formula	space group	functional	electron phonon coupling lambda	three lowest branches share of lambda [%]	superconducting temperature [K]	superconducting temperature anisotropic [K]	superconducting temperature by McMillan's formula [K]	superconducting temperature by Allen and Dynes formula [K]
Zr3AlO	#63	r²SCAN	0.41	19	0.46	0.49	0.54	0.55
CaAuSn	#44	r²SCAN	0.43	28	0.31	0.90	0.36	0.37
SrAg2InGa	Imm2	r²SCAN	0.41	45	0.17	0.16	0.21	0.21
BaPtP	#198	PBEsol with spin–orbit coupling	0.36	9	0.12	0.11	0.15	0.15